Simulation summary

| crystal | space group | system | theory | result | observed |
|---|---|---|---|---|---|
| A15 Mo3Ge | - | - | r2SCAN | average linear CTE at room temperature 6.387 ×10⁻⁶ K⁻¹; Gruneisen gamma at room temperature 1.880; Cp at room temperature 94.56 J/(mol K); 298.15 K entropy 114.08 J/(mol K) | - |
| V5NiRh4 | Pmmm, no. 47 | - | r2SCAN | convex hull distance ΔE_hull 48 meV/atom; cohesion energy 5.33 eV per atom; N(EF) 0.85 per eV per atom; bare Sommerfeld coefficient 20.1 mJ/(mol K²); D_calc 9.13 g/cm³ | - |
| K2SrNi(NO2)6 | Fm-3, no. 202 | - | r2SCAN+U | molar heat capacity at constant volume at 50 K 112 J/(mol K); molar heat capacity at constant volume at 100 K 233 J/(mol K); molar heat capacity at constant volume at 200 K 339 J/(mol K); molar heat capacity at constant volume at 298 K 385 J/(mol K); molar heat capacity at constant volume at 600 K 469 J/(mol K); molar heat capacity at constant volume at 1000 K 513 J/(mol K) | - |
| Sc2CrPd9 | P4/mmm | - | r2SCAN | convex hull distance ΔE_hull 9 meV/atom; cohesion energy 4.66 eV per atom; N(EF) 0.78 per eV per atom; bare Sommerfeld coefficient 22.0 mJ/(mol K²); D_calc 9.88 g/cm³ | - |
| Y3RhPd2Ga3 | P-62m, no. 189 | - | PBEsol+DMFT | Sommerfeld parameter γ 16.020 mJ/(mol K²) | - |
| LiEu3O4 | Pnma, no. 62 | - | r2SCAN | convex hull distance ΔE_hull 0.0 meV/atom; cohesion energy 5.39 eV per atom; N(EF) 1.25 per eV per atom; bare Sommerfeld coefficient 23.60 mJ/(mol K²); D_calc 7.69 g/cm³ | density 7.51 g/cm³ (single crystal, X-ray density) |
| Hf2TiMnAl3 | P6mm | -2% uniaxial strain along [11-20] | PBEsol+DMFT | Sommerfeld parameter γ 34.839 mJ/(mol K²) | - |
| ZnGaAsS | R3m, no. 160 | - | r2SCAN | molar heat capacity at constant volume at 50 K 25.2 J/(mol K); molar heat capacity at constant volume at 100 K 55.2 J/(mol K); molar heat capacity at constant volume at 200 K 83.2 J/(mol K); molar heat capacity at constant volume at 298 K 91.6 J/(mol K); molar heat capacity at constant volume at 600 K 97.6 J/(mol K); molar heat capacity at constant volume at 1000 K 98.8 J/(mol K) | - |
| SrCoAgP | P4/nmm | - | r2SCAN | convex hull distance ΔE_hull 69 meV/atom; cohesion energy 3.79 eV per atom; N(EF) 0.44 per eV per atom; bare Sommerfeld coefficient 4.16 mJ/(mol K²); D_calc 5.88 g/cm³ | - |
| strontium monofluoride (SrF) | Fddd, no. 70 | - | r2SCAN | convex hull distance ΔE_hull 83 meV/atom; cohesion energy 4.43 eV per atom; N(EF) 0.28 per eV per atom; bare Sommerfeld coefficient 1.32 mJ/(mol K²); D_calc 3.34 g/cm³ | - |
| LaY2Mg | P4mm | - | r2SCAN | convex hull distance ΔE_hull 33 meV/atom; cohesion energy 3.50 eV per atom; N(EF) 0.79 per eV per atom; bare Sommerfeld coefficient 7.48 mJ/(mol K²); D_calc 4.37 g/cm³ | - |
| chi-WCo3 | - | biaxially strained by +3% in the (10-10) plane, cell otherwise fixed | PBEsol+DMFT | Sommerfeld parameter γ 22.076 mJ/(mol K²) | - |
| Mg2Sn5 | P4/mbm, no. 127 | - | r2SCAN | convex hull distance ΔE_hull 122 meV/atom; cohesion energy 2.81 eV per atom; N(EF) 0.41 per eV per atom; bare Sommerfeld coefficient 6.79 mJ/(mol K²); D_calc 6.00 g/cm³; DFT+SOC formation energy 0.013 eV per atom | - |
| Mn4GeSe8 | F-43m, no. 216 | - | r2SCAN | molar heat capacity at constant volume at 50 K 121 J/(mol K); molar heat capacity at constant volume at 100 K 228 J/(mol K); molar heat capacity at constant volume at 200 K 294 J/(mol K); molar heat capacity at constant volume at 298 K 309 J/(mol K); molar heat capacity at constant volume at 600 K 321 J/(mol K); molar heat capacity at constant volume at 1000 K 322 J/(mol K) | - |
| CaYNi2P2 | P-3m1 | - | r2SCAN | convex hull distance ΔE_hull 0.0 meV/atom; cohesion energy 4.91 eV per atom; N(EF) 0.27 per eV per atom; bare Sommerfeld coefficient 3.84 mJ/(mol K²); D_calc 4.95 g/cm³ | - |
| VNi2Si3 | I-42d, no. 122 | - | PBEsol+DMFT | Sommerfeld parameter γ 24.840 mJ/(mol K²) | - |